formula & symmetry & system & method & result \\
\hline
Ca₂Ni₇InP₃ & I4̄m2 & - & r²SCAN & elastic shear modulus 55.8 GPa; elastic modulus 147 GPa; Poisson coefficient 0.32; crystallographic density Dx 6.28 g/cc; inverse volume compressibility 137 GPa; universal anisotropy factor AU 0.59 \\
FePtP & P4/nmm & - & HSE06 & compression modulus 218 GPa \\
takedaite (calcium orthoborate) & - & small hole polaron & r²SCAN & energy gain of the trapped state over the delocalized state 0.70 eV; level position above the VBM 2.14 eV; distortion energy E_dist 1.44 eV \\
Mg₂MnVO₆ & P1 & - & r2SCAN+U & Vzz at the Mn nucleus -4.03 ×10²¹ V/m²; electric field gradient asymmetry η at the manganese nucleus 0.29; magnitude of CQ(Mn) 32.2 MHz; Mn NQR frequency ν_NQR (highest line) 9.50 MHz; Vzz at the V nucleus -6.59 ×10²¹ V/m²; electric field gradient asymmetry η at the vanadium nucleus 0.18 \\
indium antimonate & P2₁/c & H interstitial, growth conditions most conducive to defect formation & r2SCAN with HSE06 band edges & formation energy (EF = Eg/2) -0.77 eV \\
CsB₃S₅ & P1 & -3% uniaxial strain parallel to [100] & HSE06 & theoretical Eg (direct) 3.489 eV; strain energy Es 4.112 meV atom⁻¹; applied uniaxial stress (σ > 0 for tension) -1.660 GPa \\
BaAg₂F₈ & I4̄ & - & r²SCAN & electronic contribution to the dielectric constant 2.84; phonon contribution to the static permittivity 3.60; optical index n 1.68; birefringence δ 0.179; R (below Eg) 0.065; αel 15.5 Å³ per formula unit \\
La₂AlP₃ & C2/c & - & r²SCAN & effective mass of holes in a direction inclined at 18° to [101] 0.31 m₀; effective mass of holes in a direction inclined at 23° to [101̄] 0.69 m₀; b-axis hole effective mass 1.5 m₀ \\